Q: What does r2SCAN+rVV10 give for LiAlTeSe (Cc)?
A: The n(Al 3p) per atom summed over filled states is 1.7, the n(Te 5s) per atom summed over filled states is 1.7, the Te 5s-band center vs. VBM (occupied states) is -10.25 eV, the n(Te 5p) per atom summed over filled states is 4.7, the Te 5p-band center vs. VBM (occupied states) is -1.48 eV and the n(Se 4p) per atom summed over filled states is 4.8.

Task: estimate the r2SCAN with spin–orbit coupling result for holes in Li2O (P42/mnm).
Answer: largest ratio of power factor to scattering time at 300 K 8.8 ×10¹⁰ W/(m K² s), largest ratio of power factor to scattering time at 600 K 22 ×10¹⁰ W/(m K² s) and largest ratio of power factor to scattering time at 900 K 36 ×10¹⁰ W/(m K² s)

Q: What does r2SCAN give for Y4CoAl (No. 216)?
A: The number of interstitial electrons per formula unit is 0.26.

Q: What does r2SCAN+rVV10 give for the (100) facet of TiGeTe6 (No. 12) (terminated by 2 Te over 2 Te and Te)?
A: The outward displacement of the outermost Te atoms relative to the slab centre is 0.02 Å.

Q: What does GFN1-xTB (tight binding) give for PtWS4 (No. 166) (remark: doubtful: it relaxed to a cell whose proportions differ from the given one's by over 8%)?
A: The mean atomic volume is 17.5 Å³/atom.

Task: estimate the r2SCAN result for a neutral Ta vacancy (VTa) in rynersonite (calcium metatantalate) (Ta-rich regime).
Answer: ΔEf 15.58 eV

Task: estimate the r2SCAN+rVV10 result for Fm-3m PbTe(100) on P42/mnm MgTa2O6(100).
Answer: work of interfacial separation 0.492 J/m2, minimum interfacial distance 2.61 Å and interfacial dipole -0.344 eV

Task: estimate the r2SCAN result for Ti5MoIn2 (I4/mmm) (remark: metallic, and in good metals electrons carry most of the heat).
Answer: Pugh's ductility index (B/G) 2.26, longitudinal wave velocity 5.45 km/s, transverse speed of sound 2.87 km/s, vm 3.21 km/s, θD 367 K and amorphous limit of the lattice thermal conductivity 0.92 W/(m K)

Task: estimate the r2SCAN result for Ba4Ta2O9 (No. 176).
Answer: distance to the convex hull 0.0 meV per atom, cohesive energy (E_coh) 6.54 eV/atom, crystallographic density Dx 6.59 g/cm3 and formation energy with SOC -3.231 eV/atom

Q: What does r2SCAN give for SrAu2Zn (Pnma)?
A: The mean ε2 over 800–2500 nm (interband only, no Drude term) is 31.

Q: What does r2SCAN give for Sr2ZrTiO6 (No. 225)?
A: The distance to the convex hull is 27 meV per atom, the cohesive energy (E_coh) is 6.60 eV/atom and the crystallographic density Dx is 5.23 g/cm3.

Task: estimate the r2SCAN result for BaMg2NiZn (P4/mmm).
Answer: bulk resistivity times mean free path along the axis where the product is largest 25.7 ×10⁻¹⁶ Ω m² and current spin polarisation P 19 %

Q: What does r2SCAN give for WPd4 (No. 166)?
A: The density of states at the Fermi level with spin-orbit coupling is 1.02 per eV per atom.

Task: estimate the HSE06 result for Pu2Te4O11Cl2 (No. 2).
Answer: theoretical direct gap Eg^dir 2.96 eV

Task: estimate the BEEF-vdW, on RPBE's structures result for the (11-1) surface of Sr2Ir2Ge (C2/c) (slab: large).
Answer: C adsorption energy (BEEF-vdW) 1.68 eV, O adsorption energy (BEEF-vdW) -1.39 eV and carbon adsorption energy minus oxygen adsorption energy with the BEEF-vdW functional 3.071 eV

Task: estimate the HSE06 with spin–orbit coupling result for electrons in KAlH4P4O14 (P-1).
Answer: thermopower S with 1e+18 carriers/cm³ at 900 K -552 μV K⁻¹, thermopower S with 1e+19 carriers/cm³ at 900 K -355 μV K⁻¹ and thermopower S with 1e+20 carriers/cm³ at 900 K -170 μV K⁻¹